At the MACE-MPA-0+D3(BJ) (machine-learned potential) level, In₅GaSe₃S₃ in Cm shows a unit cell volume of 670.0 Å³ and a number of atoms in the cell of 24.